Calculated properties

r2SCAN+rVV10 gives Ba2InTiS5 (space group Cmc21) a cell volume V (36 atoms) of 900.7 Å³. MACE-MPA-0+D3(BJ) (machine-learned potential) gives Sn3PtS8 (space group R-3m) a cell volume V (hexagonal axes) of 781.9 Å³ and a number of atoms in the cell of 36. r2SCAN+rVV10 predicts that BaCd2O6Te (space group R3) has a cell volume V (hexagonal axes, 30 atoms) of 410.1 Å³. r²SCAN predicts that AgMgZn (space group Imma) has a cell volume V of 208.7 Å³ and a number of formula units Z of 4. SevenNet-0 (machine-learned potential) predicts that BSbO4 (space group I41/amd) has a cell volume V (Z = 4) of 226.1 Å³ and a volume per atom of 9.419 Å³. r²SCAN predicts that Ag4Cd2InGa (space group Cmmm) has a cell volume V of 299.0 Å³ and a number of formula units Z of 2. r2SCAN+SOC predicts that PdV8 (space group I4/mmm) has a cell volume V (Z = 2) of 240.7 Å³. optB88-vdW gives CaRuSc2 (space group P4/mmm) a cell volume V of 94.46 Å³ and a number of formula units Z of 1. r²SCAN gives Ag3SbO4 (space group C2/c) a cell volume V of 504.5 Å³ and a number of atoms in the cell of 32. rev-vdW-DF2 predicts that chalcopyrite copper indium diselenide (space group I-42d) has a cell volume V (Z = 4) of 399.5 Å³ and a volume per atom of 24.97 Å³. HSE06 predicts that LiO (lithium peroxide) (space group C2/m) has a cell volume V (8 atoms) of 70.44 Å³ and a volume per atom of 8.805 Å³. PET-MAD-S 1.6 (machine-learned potential) predicts that Ga3Zr (space group I4/mmm) has a cell volume V of 137.2 Å³ and a number of formula units Z of 2. r²SCAN gives La6Nd2O10NF (space group P2/m) a cell volume V of 328.2 Å³ and a number of formula units Z of 1. PET-OMat-S (machine-learned potential) predicts that AgCl6CuInTl (space group R3) has a cell volume V (hexagonal axes) of 885.6 Å³, a number of atoms in the cell of 30 and a volume per atom of 29.52 Å³. r2SCAN+rVV10 gives NbP (niobium phosphide) (space group P63/mmc) a cell volume V of 127.2 Å³ and a number of formula units Z of 4. PBEsol predicts that BaCF (space group C2/m) has a cell volume V (12 atoms) of 250.0 Å³. r2SCANh gives wurtzite-derived Mg2N3Sb a cell volume V of 321.4 Å³ and a number of atoms in the cell of 24. AM05 gives CHfNZr (space group P-6m2) a cell volume V of 96.88 Å³ and a number of atoms in the cell of 8. r²SCAN gives Al2As2Cs2S (space group C2/m) a cell volume V (Z = 2) of 414.5 Å³. PW91 predicts that Ga2LiNaS4 (space group I-4) has a cell volume V (16 atoms) of 356.0 Å³ and a volume per atom of 22.25 Å³. MACE-MPA-0 (machine-learned potential) gives B2K2O6Zr (space group R-3m) a cell volume V (hexagonal axes, Z = 3) of 452.4 Å³. PET-OMat-S (machine-learned potential) gives Mn2AgTe4 (space group Fd-3m) a cell volume V (56 atoms) of 1544 Å³. PBE predicts that Co2Fe2Mn2PdPt (space group R3m) has a cell volume V (hexagonal axes, Z = 3) of 321.4 Å³. r2SCAN+rVV10 predicts that C6IrTh (space group P6/mmm) has a cell volume V of 191.5 Å³ and a number of formula units Z of 2. PBE predicts that Fe4Si4Zn13 (space group F-43m) has a cell volume V of 1222 Å³, a number of atoms in the cell of 84 and a volume per atom of 14.55 Å³. PBEsol gives SnGeSi4 (space group Imm2) a cell volume V of 271.0 Å³ and a number of formula units Z of 2. optB88-vdW gives P3Sb (space group P1) a cell volume V (Z = 1) of 92.34 Å³ and a volume per atom of 23.09 Å³. r²SCAN gives InAl2Sb3 (space group Imm2) a cell volume V (12 atoms) of 375.3 Å³. r2SCAN+D3(BJ)-ATM predicts that LaNbO4 (space group I41/a) has a cell volume V (24 atoms) of 337.2 Å³. r²SCAN gives Co2MnPb (space group Fm-3m) a cell volume V of 224.4 Å³ and a number of atoms in the cell of 16. r²SCAN gives C4LiO2Ti5 (space group P-3m1) a cell volume V of 117.8 Å³ and a number of atoms in the cell of 12. PBEsol predicts that C4Mo3Nb5 (space group Cm) has a cell volume V (Z = 2) of 316.9 Å³.